Calculations on Rb3CeAc3O8 in R-3m with DFT (r2SCAN) yield an enthalpy of formation of -2.92 eV/atom.

Calculations on MgZrPtAg intermetallic in F-43m with DFT (r2SCAN) yield an enthalpy of formation of -0.62 eV/atom.

Calculations on MoWCr2Ni2 intermetallic in Imm2 (superlattice period 1 + 1) with SCAN (remark: doubtful: it includes the strain energy of another functional's geometry) yield an enthalpy of formation of 0.09 eV/atom.

With DFT (r2SCAN), we obtain for V4MoMn5 intermetallic in P4/mmm an enthalpy of formation of -0.13 eV/atom.

Calculations on GaNbSi22O48 in C2 with r2SCAN+rVV10 yield an enthalpy of formation of -2.98 eV/atom.

Calculations on GaHCl2 in C2/c with r2SCAN+rVV10 yield an enthalpy of formation of -0.92 eV/atom.

With DFT (LDA), we obtain for NaBaHgAs (sodium barium mercury arsenide) in F-43m (remark: doubtful: it includes the strain energy of another functional's geometry) an enthalpy of formation of -0.64 eV/atom.

Calculations on Cr2NiIr5 in I4/mmm with r2SCAN+rVV10 yield an enthalpy of formation of -0.17 eV/atom.